Computed values

ordered Mg0.5Zn0.5S in #26
functional: r2SCAN+D3(BJ)-ATM
formation energy per atom: -1.36 eV per atom

ordered LiSrGa0.5Al0.5N2 in #2
functional: an estimate of Ce³⁺'s light (r2SCAN+U ΔSCF and a learned potential's force constants)
estimated Ce³⁺ Stokes shift: 0.24 eV
estimated bandwidth of each component of the Ce³⁺ emission doublet at 300 K: 210 meV

Y5Co2Te2 in #63
functional: r2SCAN meta-GGA
net spin moment: 0.03 μB/atom

Sr4PtO6 in #167
functional: r2SCAN+rVV10
bulk elastic modulus: 109 GPa

Ba4Nb2TeO12 in #160
functional: r2SCAN meta-GGA
remark: signs depend on the cell's orientation
piezoelectric modulus e15: -1.17 C/m2
piezoelectric modulus e22: -1.01 C/m2
piezoelectric modulus e31: -0.53 C/m2
piezoelectric modulus e33: -0.80 C/m2

TiCoGa2 in #63
functional: DFT (PBEsol)
Debye temperature from elastic wave velocities: 405.8 K

Pm-3m Sr3SnO(100) on I-42d MgGeAs2(100)
functional: r2SCAN+rVV10 with HSE06 band edges
remark: this method failed a lab check: a barrier's change between two metals on one substrate
n-type barrier height: 0.656 eV
p-type barrier height: 0.857 eV

WRuRhIr in #47
functional: r2SCAN meta-GGA
(ρλ)_max (worst transport axis): 11.6 ×10⁻¹⁶ Ω m²

tetragonal TiAl3(112)/orthorhombic Ca2Ga2O5(010)
functional: r2SCAN+rVV10
remark: this method failed a lab check: work of separation
W_sep: 1.80 J/m²

SrZr0.75Ti0.25O3/Ba0.5Pb0.5HfO3 on SrZr0.75Ti0.25O3(001)
functional: a dielectric-dependent hybrid with spin–orbit coupling
remark: this method failed a lab check: barrier for electrons
CBO (Ba0.5Pb0.5HfO3 − SrZr0.75Ti0.25O3): 0.018 eV

Ca2Mo3O8 in P-1
functional: r2SCAN+U
one-dimensional rms displacement of Ca atoms at 0 K: 0.047 Å
one-dimensional rms displacement of Mo atoms at 0 K: 0.033 Å
one-dimensional rms displacement of O atoms at 0 K: 0.055 Å

Ti4CuRh in #123
functional: DFT (PBEsol)
electronic density of states near the Fermi level (within about 0.2 eV): 0.581 states/eV per atom

Ba2BiVO6 in #36
functional: r2SCAN meta-GGA
root mean square displacement (RMSD) of Ba along the crystallographic a axis at 298 K: 0.114 Å
root mean square displacement (RMSD) of Ba along the crystallographic b axis at 298 K: 0.132 Å
rms vibrational amplitude of barium in the c direction at 298 K: 0.110 Å
root mean square displacement (RMSD) of Bi along the crystallographic a axis at 298 K: 0.110 Å
root mean square displacement (RMSD) of Bi along the crystallographic b axis at 298 K: 0.103 Å
rms vibrational amplitude of bismuth in the c direction at 298 K: 0.091 Å

ordered Hf0.25Zr0.25Ti0.5NbGe in #38, under an applied pressure of 16 GPa
functional: r2SCAN meta-GGA
maximum distance from Zr to its first-shell neighbors: 2.676 Å
(V − V_0)/V_0: -8.382 %

Ti6PdAs2 in #189
functional: HSE06 hybrid DFT
atomic volume: 16.0 Å^3/atom

Tl2PaBr6 in #14
functional: r2SCAN+rVV10 shifted to the HSE06 gap
real part of the refractive index at 589 nm with the electric field 19° off the a axis: 1.96
real part of the refractive index for E ∥ b at 589 nm: 1.97
n(589 nm) at 53° from c: 1.97

Li2TlReCl8 in #2
functional: r2SCAN+rVV10
electron DOS effective mass: 3.1 m_0
N_C (300 K): 1.4e+20 cm^-3
energy offset of the next same-spin conduction band: 2.23 eV
energy separation to the opposite-spin conduction band minimum: 0.74 eV
effective mass of holes: 0.66 m_0
m*_DOS,h: 1.9 m_0

monoclinic Nb2O5(100) grown on SiO2(101) [P4_12_12]
functional: r2SCAN+rVV10 with HSE06 band edges
VBO (Nb2O5 − SiO2): 0.378 eV
CBO (Nb2O5 − SiO2): -3.07 eV

Ca3Pd2 in #148, evaluated at temperature T = 300 K
functional: r2SCAN meta-GGA
100 × F_cubic/F_harmonic at classical thermal displacements: 19
percentage of the inverse lifetime of heat-carrying phonons due to four-phonon collisions: 6
percentage of lattice thermal conductivity from wave-like tunnelling: 14

FeSnOS in #129
functional: r2SCAN+U and PBEsol+U
remark: has imaginary modes
ε_inf: 13.2
refr. index: 3.64
Δn: 1.092
R (below E_g): 0.323
high-frequency polarizability α_∞: 14.5 Å³ per formula unit
maximum polar-mode LO frequency ω_LO: 460 1/cm

non-crystalline silicon magnesium oxide (Mg/(Si+Mg) = 0.39)
functional: r2SCAN+rVV10
remark: a learned potential made the glass
harmonic lattice specific heat C_V at 100 K: 0.275 J/g·K
harmonic lattice specific heat C_V at 150 K: 0.444 J/g·K
harmonic lattice specific heat C_V at 200 K: 0.584 J/g·K
harmonic lattice specific heat C_V at 250 K: 0.697 J/g·K
harmonic lattice specific heat C_V at 300 K: 0.789 J/g·K
harmonic lattice specific heat C_V at 400 K: 0.922 J/g·K

ScZn4 in #139
functional: r2SCAN meta-GGA
wavelength of the dip in reflectivity: 520 nm
reflectivity at the dip wavelength: 45 %

YFeOs in #63
functional: r2SCAN meta-GGA
μ0H_a (r2SCAN, self-consistent): 16.8 T
magnetic hardness parameter κ (self-consistent r2SCAN): 3.89
theoretical maximum BH product from self-consistent r2SCAN calculations: 62 kJ/m³
r2SCAN saturation magnetization μ_0M_s: 0.56 T

Cu2Cd0.5Co0.5SnS4 in #121, statistically disordered mixed crystal
functional: r2SCAN meta-GGA
enthalpy of mixing: 4.5 meV atom⁻¹
regular solution parameter Ω: 0.144 eV per shared site
net spin magnetization: 0.00 μB/atom
ρ: 4.71 g/cm^3
departure of the cell volume from Vegard's law (positive if larger): -0.1 %